Sr4Bi2Te3I2 (space group R-3m) by optB86b-vdW → unit cell volume (hexagonal axes, Z = 3) 1290 Å³, volume per atom 39.09 Å³